First-principles data

When H₆S₂IBr [R3m] is calculated with RPA@r²SCAN, the energy of mixing from H3SBr and H3SI in the R3m structure is 4.903 meV/atom.